Simulation summary

Experimentally, CdS (F-43m) has an electronic permittivity of 5.27 (zincblende) and a refractive index of 2.5 (hawleyite, at 589 nm). Experimentally, CdS (P63mc) has a thermal conductivity of 20 W/(m K) (300 K, approximate). We ran PBEsol on zinc-blende CdS (#216) (remark: doubtful) and found that its mean high-frequency relative permittivity is 6.443, its direction-averaged lattice contribution to the thermal conductivity at 300 K is 15.83 W m-1 K-1, its average κ_L at 300 K (isotopically pure) is 16.71 W m-1 K-1 and its n_avg (long-wavelength limit, mean over directions) is 2.538.